Simulation summary

Calculations on Se-site O in Sb4P6Se18 (P21/c) (on the 4e position, fractional coordinates 0.43, 0.14, 0.38) with r2SCAN+rVV10 with HSE06 band edges (remark: further charges may be stable) yield a transition level above valence band (+1/0) of 0.05 eV, a transition level below conduction band (+1/0) of 2.02 eV, a transition level above valence band (0/-2) of 1.65 eV and a transition level below conduction band (0/-2) of 0.42 eV. Calculations on N-site C in InMg2PN4 (Pmn21) (site 2a: 0 0.39 0.08) with HSE06 hybrid DFT yield a transition level above valence band (+1/0) of 0.60 eV, a transition level below conduction band (+1/0) of 2.62 eV, a transition level above valence band (0/-1) of 1.89 eV and a transition level below conduction band (0/-1) of 1.33 eV. Calculations on a P vacancy in B6P (R-3m) with r2SCAN with HSE06 band edges yield a transition level above valence band (+1/0) of 1.19 eV, a transition level below conduction band (+1/0) of 2.03 eV, a transition level above valence band (0/-1) of 1.36 eV, a transition level below conduction band (0/-1) of 1.86 eV, a transition level above valence band (-1/-2) of 2.59 eV and a transition level below conduction band (-1/-2) of 0.62 eV. Calculations on O-site N in Ti4Bi2O11 (C2/c) (8f site at (0.18, 0.26, 0.72)) with r2SCAN with HSE06 band edges yield a transition level above valence band (+3/+2) of 1.37 eV and a transition level below conduction band (+3/+2) of 2.23 eV. Calculations on Mg on Si's site next to interstitial K in alpha-quartz SiO2 (P3221) with PBE0 (remark: the host may rearrange around Mg_Si–K_i(+1); Mg_Si–K_i(+1) may not be converged) yield a transition level above valence band (+1/0) of 2.62 eV. With HSE06 hybrid DFT, we obtain for Ga-site Fe in hexagonal GaN a transition level above valence band (0/-1) of 2.75 eV and a transition level below conduction band (0/-1) of 0.45 eV. Measurements on GaN (P63mc) find a defect level below the conduction band of 0.58 eV (for Fe, acceptor, Ga site, electron trap E3, DLTS). Measurements on GaN (wurtzite, P63mc) find a defect level below the conduction band of 0.7 eV (for Fe, deep acceptor). With r2SCAN+rVV10 with HSE06 band edges, we obtain for a Se vacancy in rock-salt BaSe (remark: further charges may be stable) a transition level above valence band (+2/+1) of 1.44 eV, a transition level below conduction band (+2/+1) of 1.37 eV, a transition level above valence band (+1/0) of 2.71 eV and a transition level below conduction band (+1/0) of 0.10 eV. With r2SCAN with HSE06 band edges, we obtain for the Mg self-interstitial in Cd3MgO4 (P-43m) (remark: further charges may be stable) a transition level above valence band (+2/+1) of 1.71 eV, a transition level below conduction band (+2/+1) of 0.12 eV, a transition level above valence band (+1/0) of 1.80 eV and a transition level below conduction band (+1/0) of 0.03 eV. With HSE06 hybrid DFT, we obtain for F vacancy in BaAl(BO3)F2 (P-62c) (remark: further charges may be stable) a transition level above valence band (+1/0) of 6.11 eV, a transition level below conduction band (+1/0) of 2.19 eV, a transition level above valence band (0/-1) of 6.40 eV and a transition level below conduction band (0/-1) of 1.90 eV. With r2SCAN+rVV10 with HSE06 band edges, we obtain for Th vacancy in TlCuThSe3 (Cmcm) (remark: further charges may be stable) a transition level above valence band (+2/0) of 0.08 eV, a transition level below conduction band (+2/0) of 2.18 eV, a transition level above valence band (-3/-4) of 0.98 eV and a transition level below conduction band (-3/-4) of 1.27 eV. With r2SCAN with HSE06 band edges, we obtain for H in an interstitial position in Al7YN8 (Cm) a transition level above valence band (+1/-1) of 3.07 eV and a transition level below conduction band (+1/-1) of 1.46 eV. Calculations on H in an interstitial position in TiCa2O4 (Pnma) with DD-RSH-CAM yield a transition level above valence band (+1/-1) of 5.31 eV and a transition level below conduction band (+1/-1) of 2.34 eV. Calculations on an O vacancy in Ta2BaO6 (P-31m) with r2SCAN with HSE06 band edges yield a transition level above valence band (+2/+1) of 3.67 eV, a transition level below conduction band (+2/+1) of 2.26 eV, a transition level above valence band (+1/0) of 3.77 eV, a transition level below conduction band (+1/0) of 2.16 eV, a transition level above valence band (0/-1) of 4.81 eV and a transition level below conduction band (0/-1) of 1.12 eV. Calculations on Mg-site Cu in MgSe2O5 (Pbcn) with HSE06 hybrid DFT yield a transition level above valence band (0/-1) of 3.01 eV and a transition level below conduction band (0/-1) of 1.39 eV. With r2SCAN+rVV10 with HSE06 band edges, we obtain for S on As's site in CdAs2 (I4122) (remark: further charges may be stable) a transition level above valence band (+1/0) of 0.92 eV and a transition level below conduction band (+1/0) of 0.01 eV. With HSE06 hybrid DFT, we obtain for Hf-site Al neighboring Zr-site Y in ZrHfO4 (Pc) (ordered mixed crystal) (remark: the host may rearrange around Al_Hf–Y_Zr(0)) a transition level above valence band (0/-2) of 1.49 eV and a transition level below conduction band (0/-2) of 4.10 eV.